Calculated properties

Calculations on Au3NbSe4 [P-43m, no. 215] with DFT (LDA) yield a cell volume of 212.8 Å³ and a number of atoms in the cell of 8.
Calculations on Y3Co2Ni [P4/mmm, no. 123] with r²SCAN+rVV10 yield a unit cell volume (6 atoms) of 114.5 Å³ and a volume per atom of 19.09 Å³.
Calculations on KLiBr2 [P4/mmm, no. 123] with DFT-r2SCAN yield a volume of the unit cell of 119.7 Å³ and a number of formula units Z of 1.
Calculations on HfWO5 [Pmc21] with PET-OMat-S (machine-learned potential) yield a unit-cell volume of 248.9 Å³ and a number of formula units Z of 2.
Calculations on Sn2WO7 [P2_1/c, no. 14] with r²SCAN+rVV10 yield a unit-cell volume of 471.2 Å³ and a number of formula units Z of 4.
With r²SCAN+rVV10, we obtain for CsPmTiSe4 [P2_1/m, no. 11] a conventional cell volume of 443.5 Å³ and a number of formula units Z of 2.
With GFN1-xTB (tight binding), we obtain for boron nitride [P6_3/mmc, no. 194] a unit cell volume (Z = 2) of 22.57 Å³ and a volume per atom of 5.642 Å³.
Calculations on fcc palladium with DFT-PBEsol yield a volume of the conventional unit cell of 58.10 Å³, a number of atoms in the cell of 4 and a volume per atom of 14.53 Å³.
With DFT-r2SCAN, we obtain for LaY2Al9 [R-3m] a unit cell volume (hexagonal axes, Z = 3) of 718.2 Å³ and a volume per atom of 19.95 Å³.
Calculations on CuGeC [P3, no. 143] with DFT-r2SCAN yield a unit cell volume of 1101 Å³ and a number of atoms in the cell of 72.
With DFT-PBEsol, we obtain for Fe3Ir4In [Pmmm] a unit cell volume (Z = 1) of 112.5 Å³.
Calculations on alpha-nickel monosulfide [P6_3/mmc, no. 194] with MACE-MPA-0 (machine-learned potential) yield a unit cell volume of 53.87 Å³ and a number of atoms in the cell of 4.